{"formula": "Y4TiO4Se4", "sg": "C2/m", "case": "vacancy on the oxygen sublattice (VO), site 4i at 0.32 0 0.59", "xc": "DD-RSH-CAM", "remark": "further charges may be stable; By its imaginary polar vibration the perfect crystal would distort at 0 K, and these numbers are for the undistorted form", "double donor level (2+/1+) above E_v [eV]": 1.01, "double donor level (2+/1+) below E_c [eV]": 0.55}
{"formula": "ZnV2O6", "sg": "Pbcn", "case": "V on Zn's site", "xc": "r²SCAN with HSE06 band edges", "remark": "further charges may be stable", "acceptor level (0/1-) above E_v [eV]": 2.95, "acceptor level (0/1-) below E_c [eV]": 0.55}
{"formula": "CaMg(AsO4)F", "sg": "C2/c", "case": "Mn on Mg's site", "xc": "r²SCAN with HSE06 band edges", "double donor level (2+/1+) above E_v [eV]": 1.80, "double donor level (2+/1+) below E_c [eV]": 4.51, "donor level (1+/0) above E_v [eV]": 3.06, "donor level (1+/0) below E_c [eV]": 3.25}
{"formula": "ZnGa2SiAs4", "sg": "I-42m", "case": "silicon-site aluminum (AlSi)", "xc": "DFT-HSE06", "acceptor level (0/1-) above E_v [eV]": 0.02, "acceptor level (0/1-) below E_c [eV]": 1.66}
{"formula": "wollastonite-2M (CaSiO3)", "case": "calcium-site lithium (LiCa), site 4e at 0.03 0.12 0.25", "xc": "DFT-HSE06", "remark": "further charges may be stable", "acceptor level (0/1-) above E_v [eV]": 1.03, "acceptor level (0/1-) below E_c [eV]": 5.67}
{"formula": "NaVO2F2", "sg": "P2_1", "case": "vanadium-site molybdenum (Mo_V)", "xc": "DFT-HSE06", "remark": "further charges may be stable", "donor level (1+/0) above E_v [eV]": 2.67, "donor level (1+/0) below E_c [eV]": 1.19}
{"formula": "diamond-cubic Ge", "sg": "Fd-3m", "case": "indium-fluorine pair (In_Ge–F_i)", "xc": "DFT-HSE06", "transition level (0/2-) above E_v [eV]": 0.56, "transition level (0/2-) below E_c [eV]": 0.19}
{"formula": "orthorhombic perovskite CaZrS3", "case": "vacancy on the zirconium sublattice (VZr)", "xc": "DFT-HSE06", "transition level (4+/2+) above E_v [eV]": 0.54, "transition level (4+/2+) below E_c [eV]": 1.49, "transition level (2+/0) above E_v [eV]": 0.63, "transition level (2+/0) below E_c [eV]": 1.40, "transition level (0/4-) above E_v [eV]": 1.22, "transition level (0/4-) below E_c [eV]": 0.81}
{"formula": "Cs2LiAl3F12", "sg": "R-3m", "case": "vacancy on the lithium sublattice (VLi)", "xc": "DD-RSH-CAM", "remark": "further charges may be stable", "transition level (1+/1-) above E_v [eV]": 4.07, "transition level (1+/1-) below E_c [eV]": 9.95}
{"formula": "NdPS", "sg": "Pnma", "case": "vacancy on the sulfur sublattice (VS), site 4c at 0.48 0.25 0.69", "xc": "DD-RSH-CAM", "remark": "4f levels left out", "double donor level (2+/1+) above E_v [eV]": 0.72, "double donor level (2+/1+) below E_c [eV]": 0.06, "donor level (1+/0) above E_v [eV]": 0.76, "donor level (1+/0) below E_c [eV]": 0.02}
{"formula": "scheelite-type CaMoO4", "case": "native oxygen interstitial (O_i)", "xc": "r²SCAN with HSE06 band edges", "remark": "further charges may be stable", "double donor level (2+/1+) above E_v [eV]": 0.35, "double donor level (2+/1+) below E_c [eV]": 4.53, "donor level (1+/0) above E_v [eV]": 1.17, "donor level (1+/0) below E_c [eV]": 3.72, "transition level (0/2-) above E_v [eV]": 3.08, "transition level (0/2-) below E_c [eV]": 1.80}
{"formula": "In2SnO5", "sg": "Cmcm", "case": "Sb on Sn's site", "xc": "DD-RSH-CAM", "donor level (1+/0) above E_v [eV]": 4.22, "donor level (1+/0) below E_c [eV]": 0.03}